DFT results

formula	symmetry	case	functional	result
ScIn4N5	Cm	(010) surface, 3.5 Å film	HISS	surface ionisation energy 5.56 eV
Pd3Te2(021) with a Ti3AlN(111) overlayer	-	-	r2SCAN+rVV10	work per unit area to separate the interface into two free surfaces 3.24 J/m^2; shortest distance across the interface 2.43 angstrom; contact potential -0.122 eV